ordered In₀.₂₅Ga₀.₂₅Al₀.₅N (I4̄, No. 82); DFT-PBE; conventional cell volume 193.6 Å³; number of atoms in the cell 16; volume per atom 12.10 Å³
PtAuAgZn (P4mm); DFT-HSE06; cell volume 63.83 Å³; number of atoms in the cell 4
Cd₅MgSr (I4̄m2, No. 119); DFT-r2SCAN; volume of the unit cell (Z = 2) 332.2 Å³
Cl₅Cs₃I₂Pb₂ (I4/mmm, No. 139); r2SCAN+rVV10; unit-cell volume (24 atoms) 945.1 Å³
CGeSi₉Sn₃ (Cm, No. 8); DFT-r2SCAN; cell volume 591.9 Å³; number of atoms in the cell 28
C₄CaO₄ (I4₁/amd, No. 141); DFT-HSE06; unit cell volume 492.9 Å³; number of atoms in the cell 36; volume per atom 13.69 Å³
baddeleyite-type HfO₂; DFT-PBEsol; conventional cell volume 136.4 Å³; number of atoms in the cell 12
Se₄SnZr (C2/m, No. 12); PBE+D3(BJ); volume of the unit cell 300.8 Å³; number of formula units Z 2
K3AlF6 (Fm-3m); DFT-HSE06; conventional cell volume (Z = 4) 640.9 Å³
Rb5AgBi2 (P63/mmc); r2SCAN+rVV10; unit-cell volume (Z = 2) 733.3 Å³
Ba₂O₆TiZr (Fm3̄m, No. 225); DFT-r2SCAN; volume of the conventional unit cell 549.4 Å³; number of formula units Z 4; volume per atom 13.73 Å³
TaPd (P4/nmm); DFT-HSE06; unit-cell volume 65.41 Å³; number of atoms in the cell 4
AsOsSb (Pmn2₁, No. 31); DFT-r2SCAN; volume of the unit cell (Z = 2) 115.9 Å³
MoNTi (C2, No. 5); PET-OMat-S (machine-learned potential); volume of the conventional unit cell (Z = 8) 295.6 Å³; volume per atom 12.32 Å³
AsCoNi (P4/nmm, No. 129); OFR2; unit cell volume 72.46 Å³; number of atoms in the cell 6
PbS₃Ti (Pm3̄m, No. 221); DFT-HSE06; unit cell volume (Z = 1) 106.4 Å³
CaO₄Rh₂ (Pnma, No. 62); DFT-HSE06; volume of the conventional unit cell (Z = 4) 299.9 Å³
MgO₃Sn₂ (P3m1, No. 156); DFT-PBE; cell volume V (Z = 2) 218.6 Å³; volume per atom 18.21 Å³
Fe₂HoO₅Sr (P4/nmm, No. 129); PBE+U; conventional cell volume 234.5 Å³; number of formula units Z 2
Al2AsSb (R3m); DFT-PBEsol; cell volume (hexagonal axes) 312.5 Å³; number of formula units Z 3
ordered La₂Se₁.₅S₁.₅ (Pmc2₁, No. 26); MACE-MPA-0+D3(BJ) (machine-learned potential); cell volume 516.3 Å³; number of atoms in the cell 20
Be₃Cd₄O₁₂Si₃Te (P4̄3n, No. 218); DFT-r2SCAN; unit cell volume (46 atoms) 633.9 Å³; volume per atom 13.78 Å³
GeSnTe₃ (Ima2, No. 46); MACE-MPA-0 (machine-learned potential) (remark: doubtful: it relaxed to a cell whose proportions differ from the given one's by over 8%); volume of the conventional unit cell (Z = 4) 694.6 Å³; volume per atom 34.73 Å³
AgH₆IrLi₂ (P3̄m1, No. 164); SevenNet-0 (machine-learned potential); conventional cell volume 108.5 Å³; number of formula units Z 1; volume per atom 10.85 Å³
GeN₂Zn (P6₃/mmc, No. 194); DFT-PBEsol; cell volume V 104.1 Å³; number of formula units Z 2
ScGa3N4 (P3m1); DFT-r2SCAN; unit cell volume 96.96 Å³; number of formula units Z 1
Ge2C (P-3m1); PET-OMAD-S (machine-learned potential); unit cell volume (6 atoms) 100.4 Å³; volume per atom 16.74 Å³
Nb2O5 (I4/mmm); MACE-MPA-0 (machine-learned potential); cell volume (Z = 2) 272.3 Å³
Bi₂SnTe₄ (R3̄m, No. 166); HSE06+D3; unit cell volume (hexagonal axes) 669.3 Å³; number of atoms in the cell 21
Au; MACE-MPA-0 (machine-learned potential); volume of the unit cell 72.33 Å³; number of atoms in the cell 4
Ag6Cu (R-3); MACE-MPA-0 (machine-learned potential); cell volume (hexagonal axes) 362.4 Å³; number of atoms in the cell 21; volume per atom 17.26 Å³
Hf₂S₆Zr (Immm, No. 71); MACE-MPA-0 (machine-learned potential); unit cell volume 365.0 Å³; number of atoms in the cell 18